Simulation summary

r2SCAN shifted to the HSE06 gap run on RbCuC2 (space group No. 131) finished: photon energy hν at the 1 per micron onset of direct absorption = 3.10 eV, calculated absorption onset energy minus bandgap = 0.01 eV, photon energy hν at the 10 per micron onset of direct absorption = 3.35 eV, α_dir(589 nm) = 0.00 per μm, photovoltaic efficiency limit of a 0.5 μm film from direct optical transitions = 3.4 %
r2SCAN+U+rVV10 shifted to the HSE06 gap run on Cs2Ag2MnCl6 (space group No. 12) finished: photon energy hν at the 1 per micron onset of direct absorption = 4.01 eV, calculated absorption onset energy minus bandgap = 0.45 eV, photon energy hν at the 10 per micron onset of direct absorption = 4.48 eV, α_dir(589 nm) = 0.00 per μm, photovoltaic efficiency limit of a 0.5 μm film from direct optical transitions = 0.1 %